{"compound": "YAuO₃", "space_group": "Pbcm", "system": "holes", "method": "HSE06+SOC", "Seebeck coefficient at 600 K (doping 1e+18 per cm³) [μV/K]": 772, "Seebeck coefficient at 600 K (doping 1e+19 per cm³) [μV/K]": 574, "Seebeck coefficient at 600 K (doping 1e+20 per cm³) [μV/K]": 376, "Seebeck coefficient at 600 K (doping 1e+21 per cm³) [μV/K]": 183}
{"compound": "MgAsS3", "space_group": "C2/m", "system": "electrons", "method": "HSE06+SOC", "Seebeck coefficient at 600 K (doping 1e+18 per cm³) [μV/K]": -656, "Seebeck coefficient at 600 K (doping 1e+19 per cm³) [μV/K]": -458, "Seebeck coefficient at 600 K (doping 1e+20 per cm³) [μV/K]": -264, "Seebeck coefficient at 600 K (doping 1e+21 per cm³) [μV/K]": -105}
{"compound": "cubic cesium tin chloride", "space_group": "Pm-3m", "system": "electrons", "method": "r2SCAN+SOC", "remark": "The undoped crystal's own electrons and holes change the coefficient by 10 μV/K or more up to 10¹⁸ per cm³ at 900 K, and the second set's often at heavier doping and lower temperature too. Those values hang on the gap, and on giving electrons and holes the same relaxation time. r2SCAN usually makes a gap too narrow. HSE06 gives these bands a gap of 0.81 eV", "Seebeck coefficient at 600 K (doping 1e+18 per cm³) [μV/K]": -386, "Seebeck coefficient at 600 K (doping 1e+19 per cm³) [μV/K]": -214, "Seebeck coefficient at 600 K (doping 1e+20 per cm³) [μV/K]": -107}
{"compound": "CaNiO₃", "space_group": "P6₃mc", "system": "holes", "method": "r2SCAN+U+SOC", "Seebeck coefficient at 600 K (doping 1e+18 per cm³) [μV/K]": 652, "Seebeck coefficient at 600 K (doping 1e+19 per cm³) [μV/K]": 454, "Seebeck coefficient at 600 K (doping 1e+20 per cm³) [μV/K]": 259, "Seebeck coefficient at 600 K (doping 1e+21 per cm³) [μV/K]": 88}
{"compound": "tetragonal yttrium fluorosulfide", "system": "holes", "method": "r2SCAN+SOC", "Seebeck coefficient at 600 K (doping 1e+18 per cm³) [μV/K]": 666, "Seebeck coefficient at 600 K (doping 1e+19 per cm³) [μV/K]": 468, "Seebeck coefficient at 600 K (doping 1e+20 per cm³) [μV/K]": 280, "Seebeck coefficient at 600 K (doping 1e+21 per cm³) [μV/K]": 133}
{"compound": "ordered AgAlTe₁.₅S₀.₅", "space_group": "C2", "system": "electrons", "method": "HSE06+SOC", "Seebeck coefficient at 600 K (doping 1e+18 per cm³) [μV/K]": -370, "Seebeck coefficient at 600 K (doping 1e+19 per cm³) [μV/K]": -184, "Seebeck coefficient at 600 K (doping 1e+20 per cm³) [μV/K]": -63}
{"compound": "beta-berlinite (aluminum phosphate)", "system": "holes", "method": "HSE06+SOC", "Seebeck coefficient at 600 K (doping 1e+18 per cm³) [μV/K]": 849, "Seebeck coefficient at 600 K (doping 1e+19 per cm³) [μV/K]": 651, "Seebeck coefficient at 600 K (doping 1e+20 per cm³) [μV/K]": 452, "Seebeck coefficient at 600 K (doping 1e+21 per cm³) [μV/K]": 254}
{"compound": "Cu3VO4", "space_group": "I-42m", "system": "holes", "method": "HSE06+SOC", "Seebeck coefficient at 600 K (doping 1e+18 per cm³) [μV/K]": 795, "Seebeck coefficient at 600 K (doping 1e+19 per cm³) [μV/K]": 597, "Seebeck coefficient at 600 K (doping 1e+20 per cm³) [μV/K]": 399, "Seebeck coefficient at 600 K (doping 1e+21 per cm³) [μV/K]": 208}
{"compound": "Mg3N2", "space_group": "Ia-3", "system": "holes", "method": "r2SCAN+SOC", "Seebeck coefficient at 600 K (doping 1e+18 per cm³) [μV/K]": 847, "Seebeck coefficient at 600 K (doping 1e+19 per cm³) [μV/K]": 649, "Seebeck coefficient at 600 K (doping 1e+20 per cm³) [μV/K]": 451, "Seebeck coefficient at 600 K (doping 1e+21 per cm³) [μV/K]": 253}
{"compound": "Ba₄Bi₂O", "space_group": "I4mm", "system": "electrons", "method": "HSE06+SOC", "Seebeck coefficient at 600 K (doping 1e+18 per cm³) [μV/K]": -393, "Seebeck coefficient at 600 K (doping 1e+19 per cm³) [μV/K]": -221, "Seebeck coefficient at 600 K (doping 1e+20 per cm³) [μV/K]": -92}
{"compound": "Zn(AsF6)2", "space_group": "P-1", "system": "electrons", "method": "r2SCAN+SOC", "Seebeck coefficient at 600 K (doping 1e+18 per cm³) [μV/K]": -551, "Seebeck coefficient at 600 K (doping 1e+19 per cm³) [μV/K]": -354, "Seebeck coefficient at 600 K (doping 1e+20 per cm³) [μV/K]": -170, "Seebeck coefficient at 600 K (doping 1e+21 per cm³) [μV/K]": -47}
{"compound": "Al₅C₃N", "space_group": "P6₃mc", "system": "holes", "method": "HSE06+SOC", "Seebeck coefficient at 600 K (doping 1e+18 per cm³) [μV/K]": 719, "Seebeck coefficient at 600 K (doping 1e+19 per cm³) [μV/K]": 521, "Seebeck coefficient at 600 K (doping 1e+20 per cm³) [μV/K]": 322, "Seebeck coefficient at 600 K (doping 1e+21 per cm³) [μV/K]": 120}
{"compound": "Bi₂OSe₂", "space_group": "Cmc2₁", "system": "holes", "method": "HSE06+SOC", "Seebeck coefficient at 600 K (doping 1e+18 per cm³) [μV/K]": 578, "Seebeck coefficient at 600 K (doping 1e+19 per cm³) [μV/K]": 382, "Seebeck coefficient at 600 K (doping 1e+20 per cm³) [μV/K]": 201, "Seebeck coefficient at 600 K (doping 1e+21 per cm³) [μV/K]": 89}
{"compound": "lithium tantalate", "space_group": "Pnma", "system": "electrons", "method": "r2SCAN+SOC", "Seebeck coefficient at 600 K (doping 1e+18 per cm³) [μV/K]": -600, "Seebeck coefficient at 600 K (doping 1e+19 per cm³) [μV/K]": -403, "Seebeck coefficient at 600 K (doping 1e+20 per cm³) [μV/K]": -213, "Seebeck coefficient at 600 K (doping 1e+21 per cm³) [μV/K]": -70}
{"compound": "CsCl-type TiBe", "system": "holes", "method": "r2SCAN+SOC", "remark": "The undoped crystal's own electrons and holes change the coefficient by 10 μV/K or more up to 10²¹ per cm³ at 300 K, up to 10²¹ at 600 K and up to 10²¹ at 900 K, and the second set's often at heavier doping and lower temperature too. Those values hang on the overlap, and on giving electrons and holes the same relaxation time. HSE06 gives these bands no gap", "Seebeck coefficient at 600 K (doping 1e+18 per cm³) [μV/K]": 29, "Seebeck coefficient at 600 K (doping 1e+19 per cm³) [μV/K]": 29, "Seebeck coefficient at 600 K (doping 1e+20 per cm³) [μV/K]": 30, "Seebeck coefficient at 600 K (doping 1e+21 per cm³) [μV/K]": 34}
{"compound": "Sr3GeO", "space_group": "Imma", "system": "holes", "method": "HSE06+SOC", "Seebeck coefficient at 600 K (doping 1e+18 per cm³) [μV/K]": 463, "Seebeck coefficient at 600 K (doping 1e+19 per cm³) [μV/K]": 281, "Seebeck coefficient at 600 K (doping 1e+20 per cm³) [μV/K]": 137, "Seebeck coefficient at 600 K (doping 1e+21 per cm³) [μV/K]": 51}
{"compound": "cadmium pyrovanadate", "space_group": "C2/m", "system": "electrons", "method": "HSE06+SOC", "Seebeck coefficient at 600 K (doping 1e+18 per cm³) [μV/K]": -724, "Seebeck coefficient at 600 K (doping 1e+19 per cm³) [μV/K]": -526, "Seebeck coefficient at 600 K (doping 1e+20 per cm³) [μV/K]": -330, "Seebeck coefficient at 600 K (doping 1e+21 per cm³) [μV/K]": -154}
{"compound": "TlMo3Te3", "space_group": "P63/m", "system": "electrons", "method": "HSE06+SOC", "Seebeck coefficient at 600 K (doping 1e+18 per cm³) [μV/K]": 8, "Seebeck coefficient at 600 K (doping 1e+19 per cm³) [μV/K]": 7, "Seebeck coefficient at 600 K (doping 1e+20 per cm³) [μV/K]": -4, "Seebeck coefficient at 600 K (doping 1e+21 per cm³) [μV/K]": -27}
{"compound": "SrNb₂V₂O₁₁", "space_group": "Cm", "system": "holes", "method": "r2SCAN+SOC", "Seebeck coefficient at 600 K (doping 1e+18 per cm³) [μV/K]": 767, "Seebeck coefficient at 600 K (doping 1e+19 per cm³) [μV/K]": 568, "Seebeck coefficient at 600 K (doping 1e+20 per cm³) [μV/K]": 372, "Seebeck coefficient at 600 K (doping 1e+21 per cm³) [μV/K]": 190}
{"compound": "ordered Sr₃Sb₀.₅P₁.₅", "space_group": "P2₁/m", "system": "electrons", "method": "r2SCAN+SOC", "remark": "The undoped crystal's own electrons and holes change the coefficient by 10 μV/K or more up to 10¹⁸ per cm³ at 900 K, and the second set's often at heavier doping and lower temperature too. Those values hang on the gap, and on giving electrons and holes the same relaxation time. r2SCAN usually makes a gap too narrow. HSE06 gives these bands a gap of 1.28 eV", "Seebeck coefficient at 600 K (doping 1e+18 per cm³) [μV/K]": -651, "Seebeck coefficient at 600 K (doping 1e+19 per cm³) [μV/K]": -455, "Seebeck coefficient at 600 K (doping 1e+20 per cm³) [μV/K]": -272, "Seebeck coefficient at 600 K (doping 1e+21 per cm³) [μV/K]": -105}
{"compound": "wollastonite-1A (calcium metasilicate)", "system": "electrons", "method": "HSE06+SOC", "Seebeck coefficient at 600 K (doping 1e+18 per cm³) [μV/K]": -492, "Seebeck coefficient at 600 K (doping 1e+19 per cm³) [μV/K]": -296, "Seebeck coefficient at 600 K (doping 1e+20 per cm³) [μV/K]": -122}
{"compound": "YCuOSe", "space_group": "P4/nmm", "system": "electrons", "method": "HSE06+SOC", "Seebeck coefficient at 600 K (doping 1e+18 per cm³) [μV/K]": -424, "Seebeck coefficient at 600 K (doping 1e+19 per cm³) [μV/K]": -232, "Seebeck coefficient at 600 K (doping 1e+20 per cm³) [μV/K]": -88}
{"compound": "beta-SnF2", "space_group": "P212121", "system": "electrons", "method": "HSE06+SOC", "Seebeck coefficient at 600 K (doping 1e+18 per cm³) [μV/K]": -648, "Seebeck coefficient at 600 K (doping 1e+19 per cm³) [μV/K]": -450, "Seebeck coefficient at 600 K (doping 1e+20 per cm³) [μV/K]": -260, "Seebeck coefficient at 600 K (doping 1e+21 per cm³) [μV/K]": -110}
{"compound": "TlAsF6", "space_group": "R-3", "system": "holes", "method": "HSE06+SOC", "Seebeck coefficient at 600 K (doping 1e+18 per cm³) [μV/K]": 830, "Seebeck coefficient at 600 K (doping 1e+19 per cm³) [μV/K]": 632, "Seebeck coefficient at 600 K (doping 1e+20 per cm³) [μV/K]": 433, "Seebeck coefficient at 600 K (doping 1e+21 per cm³) [μV/K]": 234}
{"compound": "CuSnSeF", "space_group": "P4/nmm", "system": "electrons", "method": "r2SCAN+SOC", "remark": "The undoped crystal's own electrons and holes change the coefficient by 10 μV/K or more up to 10¹⁸ per cm³ at 600 K and up to 10¹⁹ at 900 K, and the second set's often at heavier doping and lower temperature too. Those values hang on the gap, and on giving electrons and holes the same relaxation time. r2SCAN usually makes a gap too narrow. HSE06 gives these bands a gap of 1.23 eV", "Seebeck coefficient at 600 K (doping 1e+18 per cm³) [μV/K]": -590, "Seebeck coefficient at 600 K (doping 1e+19 per cm³) [μV/K]": -404, "Seebeck coefficient at 600 K (doping 1e+20 per cm³) [μV/K]": -222, "Seebeck coefficient at 600 K (doping 1e+21 per cm³) [μV/K]": -89}
{"compound": "Rb₂PaF₇", "space_group": "C2/c", "system": "holes", "method": "r2SCAN+SOC", "remark": "The holes are so heavy that they may hop rather than move in bands, which the calculation assumes", "Seebeck coefficient at 600 K (doping 1e+18 per cm³) [μV/K]": 791, "Seebeck coefficient at 600 K (doping 1e+19 per cm³) [μV/K]": 593, "Seebeck coefficient at 600 K (doping 1e+20 per cm³) [μV/K]": 394, "Seebeck coefficient at 600 K (doping 1e+21 per cm³) [μV/K]": 196}
{"compound": "TbH₂Br", "space_group": "R-3m", "system": "electrons", "method": "HSE06", "Seebeck coefficient at 600 K (doping 1e+18 per cm³) [μV/K]": -736, "Seebeck coefficient at 600 K (doping 1e+19 per cm³) [μV/K]": -538, "Seebeck coefficient at 600 K (doping 1e+20 per cm³) [μV/K]": -343, "Seebeck coefficient at 600 K (doping 1e+21 per cm³) [μV/K]": -164}
{"compound": "Ca2AlF7", "space_group": "Pnma", "system": "holes", "method": "HSE06+SOC", "remark": "The holes are so heavy that they may hop rather than move in bands, which the calculation assumes", "Seebeck coefficient at 600 K (doping 1e+18 per cm³) [μV/K]": 836, "Seebeck coefficient at 600 K (doping 1e+19 per cm³) [μV/K]": 638, "Seebeck coefficient at 600 K (doping 1e+20 per cm³) [μV/K]": 439, "Seebeck coefficient at 600 K (doping 1e+21 per cm³) [μV/K]": 240}
{"compound": "SrNH", "space_group": "Pnma", "system": "holes", "method": "r2SCAN+SOC", "Seebeck coefficient at 600 K (doping 1e+18 per cm³) [μV/K]": 683, "Seebeck coefficient at 600 K (doping 1e+19 per cm³) [μV/K]": 486, "Seebeck coefficient at 600 K (doping 1e+20 per cm³) [μV/K]": 297, "Seebeck coefficient at 600 K (doping 1e+21 per cm³) [μV/K]": 144}
{"compound": "Ba2Zr3O8", "space_group": "C2/m", "system": "holes", "method": "HSE06+SOC", "Seebeck coefficient at 600 K (doping 1e+18 per cm³) [μV/K]": 817, "Seebeck coefficient at 600 K (doping 1e+19 per cm³) [μV/K]": 618, "Seebeck coefficient at 600 K (doping 1e+20 per cm³) [μV/K]": 420, "Seebeck coefficient at 600 K (doping 1e+21 per cm³) [μV/K]": 223}
{"compound": "La3Ga5SiO14", "space_group": "P3", "system": "holes", "method": "r2SCAN+SOC", "remark": "The holes are so heavy that they may hop rather than move in bands, which the calculation assumes", "Seebeck coefficient at 600 K (doping 1e+18 per cm³) [μV/K]": 817, "Seebeck coefficient at 600 K (doping 1e+19 per cm³) [μV/K]": 618, "Seebeck coefficient at 600 K (doping 1e+20 per cm³) [μV/K]": 420, "Seebeck coefficient at 600 K (doping 1e+21 per cm³) [μV/K]": 221}
{"compound": "ZnAl2Se4", "space_group": "Fd-3m", "system": "holes", "method": "r2SCAN+SOC", "Seebeck coefficient at 600 K (doping 1e+18 per cm³) [μV/K]": 731, "Seebeck coefficient at 600 K (doping 1e+19 per cm³) [μV/K]": 533, "Seebeck coefficient at 600 K (doping 1e+20 per cm³) [μV/K]": 334, "Seebeck coefficient at 600 K (doping 1e+21 per cm³) [μV/K]": 136}